Simulation summary

Y5Ti3N8 (R-3m), +1.6% uniaxial strain along [1-100] by PBEsol+DMFT => electronic specific heat coefficient C$_{el}$/T 13.68 mJ/(mol K²)
intermetallic Y$_{2}$MnPt$_{3}$Ga$_{4}$ (No. 115) by r²SCAN => E_above_hull 31 meV atom⁻¹, cohesive energy per atom 4.92 eV per atom, total density of states (TDOS) at E$_{F}$ 0.56 per eV per atom, bare Sommerfeld coefficient 13.1 mJ/(mol K²), ρ$_{calc}$ 9.94 g/cm³, spin-orbit-corrected formation energy per atom -0.925 eV per atom
TaRu5 (Cmmm) by r²SCAN => E_above_hull 82 meV atom⁻¹, cohesive energy per atom 6.67 eV per atom, total density of states (TDOS) at E$_{F}$ 0.92 per eV per atom, bare Sommerfeld coefficient 13.02 mJ/(mol K²), ρ$_{calc}$ 13.32 g/cm³, spin-orbit-corrected formation energy per atom -0.100 eV per atom
platinum iron germanide (Pt$_{2}$FeGe) (No. 69) by r²SCAN => E_above_hull 121 meV atom⁻¹, cohesive energy per atom 5.26 eV per atom, total density of states (TDOS) at E$_{F}$ 0.31 per eV per atom, bare Sommerfeld coefficient 2.96 mJ/(mol K²), ρ$_{calc}$ 14.82 g/cm³, spin-orbit-corrected formation energy per atom -0.259 eV per atom
AuAl with Pt substituted for 1 of the 12 Au atoms and Zn for 4 of the 12 Al atoms by r²SCAN => volume change on formation from the elements 3.06 %, formation enthalpy ΔH$_{f}$ -0.407 eV/atom, decomposition energy (compound minus competing phases) 0.0010 eV/atom
platinum selenide (PtSe) (No. 166) by r2SCAN+rVV10 => E_above_hull 65 meV atom⁻¹, cohesive energy per atom 4.73 eV per atom, total density of states (TDOS) at E$_{F}$ 0.51 per eV per atom, bare Sommerfeld coefficient 2.40 mJ/(mol K²), ρ$_{calc}$ 11.58 g/cm³, spin-orbit-corrected formation energy per atom -0.302 eV per atom
Sc7Bi (Fm-3m) by r²SCAN => E_above_hull 107 meV atom⁻¹, cohesive energy per atom 3.95 eV per atom, total density of states (TDOS) at E$_{F}$ 1.02 per eV per atom, bare Sommerfeld coefficient 19.12 mJ/(mol K²), ρ$_{calc}$ 4.42 g/cm³, spin-orbit-corrected formation energy per atom -0.125 eV per atom
Y2CoNi3Si4 (P-4m2), +1.5% biaxial strain in the (100) plane, other dimensions held by PBEsol+DMFT => electronic specific heat coefficient C$_{el}$/T 22.50 mJ/(mol K²)
intermetallic Zr$_{2}$FeIr (No. 123) by r²SCAN => E_above_hull 95 meV atom⁻¹, cohesive energy per atom 6.31 eV per atom, total density of states (TDOS) at E$_{F}$ 0.53 per eV per atom, bare Sommerfeld coefficient 5.00 mJ/(mol K²), ρ$_{calc}$ 10.43 g/cm³, spin-orbit-corrected formation energy per atom -0.509 eV per atom
intermetallic VSn$_{2}$ (No. 181) by PBEsol+DMFT => electronic specific heat coefficient C$_{el}$/T 16.047 mJ/(mol K²)
Ni4AgZn5 (P4/mmm) by r²SCAN => E_above_hull 12 meV atom⁻¹, cohesive energy per atom 3.09 eV per atom, total density of states (TDOS) at E$_{F}$ 0.32 per eV per atom, bare Sommerfeld coefficient 7.5 mJ/(mol K²), ρ$_{calc}$ 8.99 g/cm³
intermetallic Ca$_{5}$Ni$_{3}$ (No. 140) by PBEsol+DMFT at 600 K with a fixed double counting => magnetic-ion PDOS normalized to the total DOS at the poorer DMFT gap edge (0 when the gap is absent or determined by a wide band) 0.00 %, electronic heat capacity coefficient by DMFT 13.44 mJ/(mol K²)
LaCo$_{2}$GeSi (No. 107) by PBEsol+DMFT => electronic specific heat coefficient C$_{el}$/T 10.850 mJ/(mol K²)
intermetallic Pd$_{5}$Ag$_{6}$ (No. 12) by r²SCAN => E_above_hull 81 meV atom⁻¹, cohesive energy per atom 3.42 eV per atom, total density of states (TDOS) at E$_{F}$ 0.35 per eV per atom, bare Sommerfeld coefficient 9.0 mJ/(mol K²), ρ$_{calc}$ 10.65 g/cm³
LiSb$_{2}$F$_{7}$ (No. 62) by r2SCAN+rVV10 => isochoric heat capacity C$_{V}$ at T = 50 K 54 J/(mol K), isochoric heat capacity C$_{V}$ at T = 100 K 115 J/(mol K), isochoric heat capacity C$_{V}$ at T = 200 K 183 J/(mol K), isochoric heat capacity C$_{V}$ at T = 298 K 212 J/(mol K), isochoric heat capacity C$_{V}$ at T = 600 K 239 J/(mol K), isochoric heat capacity C$_{V}$ at T = 1000 K 245 J/(mol K)
intermetallic V$_{3}$MoMn$_{4}$ (No. 47) by r²SCAN => E_above_hull 71 meV atom⁻¹, cohesive energy per atom 4.17 eV per atom, total density of states (TDOS) at E$_{F}$ 0.72 per eV per atom, bare Sommerfeld coefficient 13.52 mJ/(mol K²), ρ$_{calc}$ 7.13 g/cm³
niobium palladium arsenide (NbPd$_{5}$As) (No. 123) by r²SCAN => E_above_hull 55 meV atom⁻¹, cohesive energy per atom 4.63 eV per atom, total density of states (TDOS) at E$_{F}$ 0.64 per eV per atom, bare Sommerfeld coefficient 10.64 mJ/(mol K²), ρ$_{calc}$ 10.38 g/cm³
barium uranium tantalum sulfide (Ba$_{2}$UTaS$_{6}$) (No. 166) by r2SCAN+rVV10 => E_above_hull 62 meV atom⁻¹, cohesive energy per atom 5.62 eV per atom, total density of states (TDOS) at E$_{F}$ 0.22 per eV per atom, bare Sommerfeld coefficient 5.1 mJ/(mol K²), ρ$_{calc}$ 5.76 g/cm³, spin-orbit-corrected formation energy per atom -1.898 eV per atom
hafnium vanadium nitride (Hf$_{3}$V$_{4}$N$_{7}$) (No. 12), lattice parameters set to Hf$_{3}$Nb$_{4}$N$_{7}$ values by PBEsol+DMFT => electronic specific heat coefficient C$_{el}$/T 8.48 mJ/(mol K²)
alpha-strontium metatantalate (SrTa2O6) by r²SCAN => isochoric heat capacity C$_{V}$ at T = 50 K 28.8 J/(mol K), isochoric heat capacity C$_{V}$ at T = 100 K 74.7 J/(mol K), isochoric heat capacity C$_{V}$ at T = 200 K 138.6 J/(mol K), isochoric heat capacity C$_{V}$ at T = 298 K 171.9 J/(mol K), isochoric heat capacity C$_{V}$ at T = 600 K 207.9 J/(mol K), isochoric heat capacity C$_{V}$ at T = 1000 K 217.8 J/(mol K)
thorium ruthenium carbide (Th$_{11}$Ru$_{12}$C$_{18}$) (No. 217) by r²SCAN => E_above_hull 0.0 meV atom⁻¹, cohesive energy per atom 7.17 eV per atom, total density of states (TDOS) at E$_{F}$ 0.34 per eV per atom, bare Sommerfeld coefficient 33.2 mJ/(mol K²), ρ$_{calc}$ 10.5 g/cm³, spin-orbit-corrected formation energy per atom -0.386 eV per atom
intermetallic FeRu$_{4}$Ir$_{7}$ (No. 2) by r²SCAN => E_above_hull 36 meV atom⁻¹, cohesive energy per atom 6.68 eV per atom, total density of states (TDOS) at E$_{F}$ 0.94 per eV per atom, bare Sommerfeld coefficient 26.6 mJ/(mol K²), ρ$_{calc}$ 18.07 g/cm³, spin-orbit-corrected formation energy per atom -0.045 eV per atom
intermetallic LaPd$_{3}$Al$_{2}$ (No. 63) by r²SCAN => E_above_hull 10 meV atom⁻¹, cohesive energy per atom 4.81 eV per atom, total density of states (TDOS) at E$_{F}$ 0.50 per eV per atom, bare Sommerfeld coefficient 7.02 mJ/(mol K²), ρ$_{calc}$ 7.51 g/cm³
YAlS3 (Pnma) by r²SCAN => vibrational entropy at 50 K 9.0 J/(mol K), vibrational entropy at 100 K 35.5 J/(mol K), vibrational entropy at 200 K 91.0 J/(mol K), vibrational entropy at 298 K 133.5 J/(mol K), vibrational entropy at 600 K 215.5 J/(mol K), vibrational entropy at 1000 K 278.0 J/(mol K)
intermetallic Ca$_{3}$Mg$_{2}$Zn (No. 63) by r²SCAN => E_above_hull 95 meV atom⁻¹, cohesive energy per atom 1.91 eV per atom, total density of states (TDOS) at E$_{F}$ 0.72 per eV per atom, bare Sommerfeld coefficient 10.20 mJ/(mol K²), ρ$_{calc}$ 2.19 g/cm³
europium osmium germanide (Eu$_{3}$Os$_{4}$Ge$_{13}$) (No. 223) by r²SCAN => E_above_hull 68 meV atom⁻¹, cohesive energy per atom 4.71 eV per atom, total density of states (TDOS) at E$_{F}$ 0.50 per eV per atom, bare Sommerfeld coefficient 23.6 mJ/(mol K²), ρ$_{calc}$ 9.45 g/cm³, spin-orbit-corrected formation energy per atom -0.240 eV per atom
hafnium zirconium antimonide (Hf$_{3}$Zr$_{2}$Sb$_{2}$) (No. 12) by r²SCAN => E_above_hull 95 meV atom⁻¹, cohesive energy per atom 5.55 eV per atom, total density of states (TDOS) at E$_{F}$ 0.74 per eV per atom, bare Sommerfeld coefficient 12.11 mJ/(mol K²), ρ$_{calc}$ 10.06 g/cm³, spin-orbit-corrected formation energy per atom -0.477 eV per atom
Heusler Ni$_{2}$HfGa by r²SCAN => E_above_hull 56 meV atom⁻¹, cohesive energy per atom 5.18 eV per atom, total density of states (TDOS) at E$_{F}$ 0.68 per eV per atom, bare Sommerfeld coefficient 6.44 mJ/(mol K²), ρ$_{calc}$ 11.11 g/cm³, spin-orbit-corrected formation energy per atom -0.556 eV per atom
calcium palladium platinum arsenide (Ca$_{2}$Pd$_{3}$PtAs$_{4}$) (No. 115) by r²SCAN => E_above_hull 93 meV atom⁻¹, cohesive energy per atom 4.13 eV per atom, total density of states (TDOS) at E$_{F}$ 0.41 per eV per atom, bare Sommerfeld coefficient 9.7 mJ/(mol K²), ρ$_{calc}$ 7.76 g/cm³, spin-orbit-corrected formation energy per atom -0.764 eV per atom
Ta$_{4}$SiC$_{2}$ (No. 63) by r²SCAN => E_above_hull 65 meV atom⁻¹, cohesive energy per atom 8.02 eV per atom, total density of states (TDOS) at E$_{F}$ 0.30 per eV per atom, bare Sommerfeld coefficient 4.97 mJ/(mol K²), ρ$_{calc}$ 13.71 g/cm³, spin-orbit-corrected formation energy per atom -0.635 eV per atom
intermetallic Y$_{3}$Ir$_{2}$CuAl$_{3}$ (No. 189) by r²SCAN => E_above_hull 62 meV atom⁻¹, cohesive energy per atom 5.38 eV per atom, total density of states (TDOS) at E$_{F}$ 0.47 per eV per atom, bare Sommerfeld coefficient 9.90 mJ/(mol K²), ρ$_{calc}$ 7.79 g/cm³, spin-orbit-corrected formation energy per atom -0.780 eV per atom
cerium chromium boride (CeCr$_{2}$B$_{6}$) (No. 71) by r²SCAN => E_above_hull 0.0 meV atom⁻¹, cohesive energy per atom 5.93 eV per atom, total density of states (TDOS) at E$_{F}$ 0.32 per eV per atom, bare Sommerfeld coefficient 6.75 mJ/(mol K²), ρ$_{calc}$ 6.19 g/cm³